crystal & symmetry & method & magnetocrystalline anisotropy constant [MJ/m³] & MCA energy [meV per magnetic atom] & spin part of the magnetisation [T] \\
\hline
In1 Mn1 O6 W1 & P42nm & r2SCAN + SOC & -0.38 & -0.25 & 0.45 \\